{"formula": "Rb2BrCl5", "sg": "R-3m, #166", "xc": "HSE06, on the structure from r²SCAN+rVV10, of the electrons alone, at long wavelengths", "birefringence in HSE06": 0.663, "refractive index in HSE06": 1.809}